Crystal & Symmetry & lab value & Method & Result \\
\hline
hexagonal Cr₄ZnGaC₂ & P-6m2, hexagonal & - & r2SCAN & shear elastic modulus 86.6 GPa; Young's modulus of elasticity 214 GPa; Poisson ratio 0.24; density 6.38 g cm⁻³; bulk modulus B 135 GPa; universal anisotropy 0.03 \\
triclinic Lu₂ZrO₅ & P-1, triclinic & - & r2SCAN & shear elastic modulus 78 GPa; Young's modulus of elasticity 201 GPa \\
orthorhombic SrCd₂Br₆·8H₂O & P2₁2₁2, orthorhombic & - & r2SCAN+rVV10 & shear elastic modulus 11.7 GPa; Young's modulus of elasticity 30.6 GPa; Poisson ratio 0.31; density 3.59 g cm⁻³; bulk modulus B 27.1 GPa; universal anisotropy 0.07 \\
orthorhombic CoNi & Pmmn, orthorhombic & CoNi (fcc, Fm-3m): shear modulus = 69.6 GPa & r2SCAN & shear elastic modulus 95.5 GPa; Poisson ratio 0.31; density 9.22 g cm⁻³; bulk modulus B 225 GPa; universal anisotropy 0.26 \\